With r2SCAN, we obtain for PbErCuSe3 in No. 62 (remark: 4f levels left out) an energy above hull of 0.0 meV/atom, a density of 7.80 g/cm³ and a formation energy with spin-orbit coupling of -1.148 eV/atom. Measurements on PbErCuSe3 (orthorhombic) find a density of 7.884 g/cm³ (X-ray). With r²SCAN+U+rVV10, we obtain for manganese(II) iodide in No. 164 an energy above hull of 0.0 meV/atom, a density of 5.04 g/cm³ and a formation energy with spin-orbit coupling of -0.831 eV/atom. Experiment gives it a density of 5.04 g/cm³ (hexagonal, 298 K) and a formation enthalpy of -248 kJ/mol (298 K). Calculations on Cs3SbSe3 in No. 198 with r²SCAN+rVV10 yield an energy above hull of 0.0 meV/atom, a cohesive energy of 3.05 eV/atom, a density of 4.29 g/cm³ and a formation energy with spin-orbit coupling of -1.159 eV/atom. Calculations on C11H23Cl2NSi2Ti in No. 2 with r²SCAN+rVV10 yield an energy above hull of 78 meV/atom, a cohesive energy of 4.35 eV/atom and a density of 1.44 g/cm³. With r2SCAN, we obtain for Ba2AlF7 in C2/c an energy above hull of 78 meV/atom, a cohesive energy of 5.42 eV/atom and a density of 4.52 g/cm³. With r²SCAN+rVV10, we obtain for CaPb4S5 in No. 71 an energy above hull of 10 meV/atom, a cohesive energy of 4.02 eV/atom, a density of 6.67 g/cm³ and a formation energy with spin-orbit coupling of -0.926 eV/atom. Calculations on Cs2Ac2PaS6 in No. 12 with r²SCAN+rVV10 yield an energy above hull of 53 meV/atom, a cohesive energy of 5.24 eV/atom, a density of 4.81 g/cm³ and a formation energy with spin-orbit coupling of -2.094 eV/atom. With r²SCAN+rVV10, we obtain for RbLiBeI4 in P21/m an energy above hull of 28 meV/atom, a cohesive energy of 2.89 eV/atom, a density of 4.05 g/cm³ and a formation energy with spin-orbit coupling of -1.133 eV/atom. Calculations on Fr2TiS3 in No. 63 with r²SCAN+rVV10 yield an energy above hull of 0.0 meV/atom, a density of 5.12 g/cm³ and a formation energy with spin-orbit coupling of -1.613 eV/atom. Calculations on SrPu2Se4 in No. 63 with r²SCAN+rVV10 yield an energy above hull of 49 meV/atom, a cohesive energy of 4.90 eV/atom, a density of 7.26 g/cm³ and a formation energy with spin-orbit coupling of -1.993 eV/atom. Calculations on RuMo2Se4 in No. 2 with r2SCAN yield an energy above hull of 0.0 meV/atom, a cohesive energy of 4.63 eV/atom and a density of 6.64 g/cm³. Calculations on copper(II) tetrafluoroborate in No. 12 with r²SCAN+rVV10 yield an energy above hull of 42 meV/atom, a cohesive energy of 4.84 eV/atom and a density of 3.14 g/cm³. With r²SCAN+U, we obtain for Y3CrO6 in R-3 an energy above hull of 30 meV/atom and a density of 5.12 g/cm³. Calculations on norsethite barium magnesium carbonate in No. 166 with r2SCAN yield an energy above hull of 2 meV/atom, a cohesive energy of 5.93 eV/atom and a density of 3.86 g/cm³. When BaMg(CO3)2 (norsethite) is measured, the density is 3.84 g/cm³ (calculated from X-ray cell). Calculations on Ra2CeUO6 in No. 225 with r²SCAN+U yield an energy above hull of 0.0 meV/atom and a density of 8.43 g/cm³. Calculations on Rb2VOF5 in No. 107 with r2SCAN yield an energy above hull of 0.0 meV/atom, a cohesive energy of 4.55 eV/atom and a density of 3.56 g/cm³.